[r2SCAN+rVV10] B2PN (space group Cm) (remark: doubtful: it includes the strain energy of another functional's geometry): energy relative to the composition-weighted average of BN and BP in their P63mc forms = 548.0 meV/atom